DFT results

When Na2SiB3 (space group R-3m) is calculated with r2SCAN+rVV10, the net magnetic moment μ is 0.00 μB/atom.
When BaAgP (space group P6_3/mmc) is calculated with PBEsol, the net magnetic moment μ is 0.00 μB/atom.
We ran r2SCAN on Th3ScSi6 (space group P6/mmm) and found that its net magnetic moment μ is 0.00 μB/atom.
We ran r2SCAN+rVV10 on Ba2MgGe2 (space group P4/mbm) and found that its net magnetic moment μ is 0.08 μB/atom.
When Rb2Cr3F9 (space group P1) is calculated with r2SCAN+U (remark: the magnetic order is undecided), the net magnetic moment μ is 0.79 μB/atom.
We ran PBEsol on Li3TmCuO4 (space group P-1) (remark: 4f moments left out) and found that its net magnetic moment μ is 0.00 μB/atom.
We ran r2SCAN+rVV10 on Sr2Ca (space group P-3m1) and found that its net magnetic moment μ is 0.12 μB/atom.
When Ag2HgF4 (space group Pbam) is calculated with r2SCAN+rVV10, the net magnetic moment μ is 0.00 μB/atom.